r²SCAN gives In2Ga2AlSb5 (I-4m2) a directional harmonic mean hole mass ⟨1/m<sub>h</sub>*⟩⁻¹ of 0.071 m_e.
TASK gives trigonal K<sub>6</sub>OTe<sub>2</sub> (P-3m1, #164) (remark: doubtful) a directional harmonic mean hole mass ⟨1/m<sub>h</sub>*⟩⁻¹ of 3.554 m_e.
PBEsol predicts that Cd5BeS3Te3 (Cm) (-3.6% biaxial strain in the (001) plane, other dimensions held) has a directional harmonic mean hole mass ⟨1/m<sub>h</sub>*⟩⁻¹ of 0.286 m_e, a total energy per atom referenced to zero strain of 28.83 meV/atom and an average in-plane normal stress (+ tensile, − compressive) of -4.987 GPa.
r²SCAN predicts that chalcopyrite CdSnP2 (I-42d) (+5.4% shear strain between [110] and [001]) has a directional harmonic mean hole mass ⟨1/m<sub>h</sub>*⟩⁻¹ of 0.157 m_e, a total energy per atom referenced to zero strain of 10.08 meV/atom and a shear stress of 2.338 GPa.
rev-vdW-DF2 gives KRb₂Ag₃Sb₂ (R3̄m, No. 166) a directional harmonic mean hole mass ⟨1/m<sub>h</sub>*⟩⁻¹ of 0.717 m_e and a ΔH<sub>mix</sub> relative to K<sub>3</sub>Ag<sub>3</sub>Sb<sub>2</sub> (R-3m) and Rb<sub>3</sub>Ag<sub>3</sub>Sb<sub>2</sub> (R-3m) of 19.34 meV/atom.
TASK gives tetragonal Pb<sub>5</sub>Ge<sub>3</sub>O<sub>8</sub> (I4mm, #107) a directional harmonic mean hole mass ⟨1/m<sub>h</sub>*⟩⁻¹ of 2.114 m_e.
r²SCAN predicts that orthorhombic PbCd<sub>4</sub>Te<sub>4</sub>Se (Imm2, #44) has a directional harmonic mean hole mass ⟨1/m<sub>h</sub>*⟩⁻¹ of 2.719 m_e and a highest zone-center phonon frequency of the computed cell of 168.9 cm-1.
PBEsol gives monoclinic ordered Rb<sub>0.5</sub>Na<sub>0.5</sub>Ag<sub>2</sub>AuS<sub>2</sub> (C2/m, #12) a directional harmonic mean hole mass ⟨1/m<sub>h</sub>*⟩⁻¹ of 0.479 m_e, a G<sub>Hill</sub> of 7.12 GPa, a polycrystalline Young's modulus (Hill) of 18.56 GPa, a highest zone-center phonon frequency of the computed cell of 358.0 cm-1, a Hill-averaged Poisson ratio of 0.304 and a speed of sound (longitudinal, polycrystalline) of 2.099 km s⁻¹.
LDA gives tetragonal potassium aluminum selenide (KAlSe<sub>2</sub>) (I-42d, #122) a directional harmonic mean hole mass ⟨1/m<sub>h</sub>*⟩⁻¹ of 0.592 m_e.
SCAN predicts that trigonal ordered In<sub>0.5</sub>Al<sub>0.5</sub>P (P3m1, #156) (at the lattice parameters of InAlAs<sub>2</sub>) has a directional harmonic mean hole mass ⟨1/m<sub>h</sub>*⟩⁻¹ of 0.268 m_e.
r²SCAN predicts that In6Si5 (R-3c) (remark: doubtful: the gap is so narrow that the bands may be inverted) has a directional harmonic mean hole mass ⟨1/m<sub>h</sub>*⟩⁻¹ of 0.204 m_e.
r²SCAN predicts that monoclinic cesium gold oxide (CsAuO<sub>2</sub>) (C2/m, #12) has a directional harmonic mean hole mass ⟨1/m<sub>h</sub>*⟩⁻¹ of 1.407 m_e and a median optical transition energy of 6.313 eV.
r²SCAN predicts that tetragonal ordered ZnSe<sub>0.25</sub>S<sub>0.25</sub>Te<sub>0.5</sub> (I-4, #82) has a directional harmonic mean hole mass ⟨1/m<sub>h</sub>*⟩⁻¹ of 0.323 m_e.
r2SCAN+rVV10 predicts that orthorhombic SiSe<sub>2</sub> (Ibam, #72) has a directional harmonic mean hole mass ⟨1/m<sub>h</sub>*⟩⁻¹ of 1.476 m_e.
r2SCAN+D3(BJ) predicts that monoclinic hafnium tin sulfide (Hf<sub>4</sub>SnS<sub>10</sub>) (C2/m, #12) has a directional harmonic mean hole mass ⟨1/m<sub>h</sub>*⟩⁻¹ of 0.836 m_e.
r2SCAN+D3(BJ) gives tetragonal ordered MgS<sub>0.2</sub>Te<sub>0.8</sub> (I-4m2, #119) a directional harmonic mean hole mass ⟨1/m<sub>h</sub>*⟩⁻¹ of 0.534 m_e.
PBEsol predicts that Sr2AuSbO6 (C2/m) (on the lattice of Sr2AuBiO6) has a directional harmonic mean hole mass ⟨1/m<sub>h</sub>*⟩⁻¹ of 3.349 m_e, a G<sub>Hill</sub> of 36.32 GPa, a polycrystalline Young's modulus (Hill) of 95.90 GPa, a Hill-averaged Poisson ratio of 0.320 and a speed of sound (longitudinal, polycrystalline) of 4.593 km s⁻¹.
r²SCAN gives CrBrI2 (Amm2) (remark: not the ground state; doubtful) a directional harmonic mean hole mass ⟨1/m<sub>h</sub>*⟩⁻¹ of 1.234 m_e.
r2SCAN+rVV10 gives hexagonal InB<sub>2</sub>N<sub>3</sub> (P6<sub>3</sub>/m, #176) (under 2 GPa) (remark: doubtful) a directional harmonic mean hole mass ⟨1/m<sub>h</sub>*⟩⁻¹ of 1.576 m_e.
WC predicts that monoclinic CaGeTeSe (P2/m, #10) has a directional harmonic mean hole mass ⟨1/m<sub>h</sub>*⟩⁻¹ of 0.568 m_e.
r2SCAN+D3(BJ) predicts that monoclinic AlNbO<sub>4</sub> (remark: doubtful) has a directional harmonic mean hole mass ⟨1/m<sub>h</sub>*⟩⁻¹ of 2.916 m_e.
TASK predicts that Al2S3 (Imm2) has a directional harmonic mean hole mass ⟨1/m<sub>h</sub>*⟩⁻¹ of 1.165 m_e.
rVV10 predicts that triclinic C<sub>4</sub>H<sub>8</sub>N<sub>2</sub>O<sub>2</sub>Se (P-1, #2) (-1% biaxial strain parallel to (010)) (remark: doubtful) has a directional harmonic mean hole mass ⟨1/m<sub>h</sub>*⟩⁻¹ of 3.140 m_e.
SCAN+rVV10 gives Sr9Te2SeC9 (P-62m) a directional harmonic mean hole mass ⟨1/m<sub>h</sub>*⟩⁻¹ of 0.658 m_e.
r2SCAN+D3(BJ) gives trigonal lithium barium selenide (Li<sub>2</sub>BaSe<sub>2</sub>) (P-3m1, #164) a directional harmonic mean hole mass ⟨1/m<sub>h</sub>*⟩⁻¹ of 0.578 m_e.
PBEsol gives orthorhombic rubidium copper gold carbide (Rb<sub>2</sub>CuAuC<sub>4</sub>) (Pmmm, #47) (remark: doubtful) a directional harmonic mean hole mass ⟨1/m<sub>h</sub>*⟩⁻¹ of 0.974 m_e.
PBEsol gives tetragonal lead zinc selenide (PbZnSe<sub>2</sub>) (I-42d, #122) (remark: doubtful: it relaxed to a cell whose proportions differ from the given one's by over 8%) a directional harmonic mean hole mass ⟨1/m<sub>h</sub>*⟩⁻¹ of 1.111 m_e.
r²SCAN predicts that tetragonal ordered Cs<sub>0.5</sub>K<sub>0.5</sub>MgSb<sub>0.75</sub>As<sub>0.25</sub> (I4mm, #107) has a directional harmonic mean hole mass ⟨1/m<sub>h</sub>*⟩⁻¹ of 0.560 m_e, a highest zone-center phonon frequency of the computed cell of 288.1 cm-1 and a ΔH<sub>mix</sub> relative to CsKMg<sub>2</sub>Sb<sub>2</sub> (P4mm) and CsKMg<sub>2</sub>As<sub>2</sub> (P4mm) of 10.86 meV/atom.
mTASK predicts that Au2CdSiS2Se2 (C2) has a directional harmonic mean hole mass ⟨1/m<sub>h</sub>*⟩⁻¹ of 0.742 m_e.
PBEsol predicts that monoclinic ordered In<sub>0.125</sub>Ga<sub>0.625</sub>Al<sub>0.25</sub>As (C2, #5) has a directional harmonic mean hole mass ⟨1/m<sub>h</sub>*⟩⁻¹ of 0.104 m_e.
PBEsol gives trigonal K<sub>3</sub>Lu<sub>3</sub>SeS<sub>5</sub> (P31m, #157) a directional harmonic mean hole mass ⟨1/m<sub>h</sub>*⟩⁻¹ of 0.462 m_e, a G<sub>Hill</sub> of 27.82 GPa, a polycrystalline Young's modulus (Hill) of 69.50 GPa, a highest zone-center phonon frequency of the computed cell of 270.5 cm-1, a ΔH<sub>mix</sub> relative to KLuSe<sub>2</sub> (P-3m1) and KLuS<sub>2</sub> (P-3m1) of 2.982 meV/atom and a Hill-averaged Poisson ratio of 0.249.
PBEsol predicts that monoclinic calcium niobium nitride (Ca<sub>2</sub>NbN<sub>3</sub>) (C2/c, #15) (-3% biaxial strain parallel to (010)) has a directional harmonic mean hole mass ⟨1/m<sub>h</sub>*⟩⁻¹ of 1.506 m_e, a total energy per atom referenced to zero strain of 14.57 meV/atom and an average in-plane normal stress (+ tensile, − compressive) of -4.970 GPa.